With DFT (r2SCAN), we obtain for orthorhombic Mg4In5Bi [Pmmm] a reflectance (450 nm) of 86 %, a reflectance (550 nm) of 85 %, a reflectance (633 nm) of 84 % and a reflectance (650 nm) of 84 %. Calculations on tetragonal ordered Ta0.5Nb2.5Ir [P-4m2] with DFT (r2SCAN) yield a reflectance (450 nm) of 62 %, a reflectance (550 nm) of 64 %, a reflectance (633 nm) of 65 % and a reflectance (650 nm) of 65 %. With DFT (r2SCAN), we obtain for tetragonal CaMnRhSi2 [I-4m2] a reflectance (450 nm) of 44 %, a reflectance (550 nm) of 50 %, a reflectance (633 nm) of 51 % and a reflectance (650 nm) of 52 %. With DFT (r2SCAN), we obtain for tetragonal Ti2CoGa2 [I41/amd] a reflectance (450 nm) of 54 %, a reflectance (550 nm) of 53 %, a reflectance (633 nm) of 56 % and a reflectance (650 nm) of 56 %. Calculations on Sc2IrPtAl4 [Amm2] with DFT (r2SCAN) yield a reflectance (450 nm) of 45 %, a reflectance (550 nm) of 53 %, a reflectance (633 nm) of 55 % and a reflectance (650 nm) of 56 %. With DFT (r2SCAN), we obtain for tetragonal MoPt6Al [P4/mmm] a reflectance (450 nm) of 63 %, a reflectance (550 nm) of 63 %, a reflectance (633 nm) of 61 % and a reflectance (650 nm) of 61 %. With DFT (r2SCAN), we obtain for tetragonal HfTi2Ru3 [P4/mmm] a reflectance (450 nm) of 60 %, a reflectance (550 nm) of 57 %, a reflectance (633 nm) of 58 % and a reflectance (650 nm) of 57 %. With DFT (r2SCAN), we obtain for Ca3Pt9SiB2 [P-3m1] a reflectance (450 nm) of 52 %, a reflectance (550 nm) of 61 %, a reflectance (633 nm) of 56 % and a reflectance (650 nm) of 55 %. With DFT (r2SCAN), we obtain for MnCo2Zn [Imm2] a reflectance (450 nm) of 50 %, a reflectance (550 nm) of 46 %, a reflectance (633 nm) of 51 % and a reflectance (650 nm) of 52 %. Calculations on orthorhombic Sc2CrC3 [Pbam] with DFT (r2SCAN) yield a reflectance (450 nm) of 35 %, a reflectance (550 nm) of 39 %, a reflectance (633 nm) of 42 % and a reflectance (650 nm) of 43 %. With r2SCAN+U, we obtain for cubic Ba4CrTa3O12 [Im-3m] a reflectance (450 nm) of 10 %, a reflectance (550 nm) of 8 %, a reflectance (633 nm) of 4 % and a reflectance (650 nm) of 3 %. With DFT (r2SCAN), we obtain for tetragonal Tb2InGe2 [P4/mbm] a reflectance (450 nm) of 53 %, a reflectance (550 nm) of 51 %, a reflectance (633 nm) of 58 % and a reflectance (650 nm) of 58 %. Calculations on tetragonal Zn2Ga6Sn [P4/mmm] with DFT (r2SCAN) yield a reflectance (450 nm) of 90 %, a reflectance (550 nm) of 90 %, a reflectance (633 nm) of 89 % and a reflectance (650 nm) of 89 %. Calculations on hexagonal Hf4InAsN2 [P-6m2] with DFT (r2SCAN) yield a reflectance (450 nm) of 51 %, a reflectance (550 nm) of 52 %, a reflectance (633 nm) of 52 % and a reflectance (650 nm) of 52 %. With DFT (r2SCAN), we obtain for tetragonal Sr2ScPt4Si3 [P-4m2] a reflectance (450 nm) of 41 %, a reflectance (550 nm) of 43 %, a reflectance (633 nm) of 45 % and a reflectance (650 nm) of 46 %. With DFT (r2SCAN), we obtain for orthorhombic HoOsB4 [Pbam] a reflectance (450 nm) of 41 %, a reflectance (550 nm) of 39 %, a reflectance (633 nm) of 38 % and a reflectance (650 nm) of 38 %.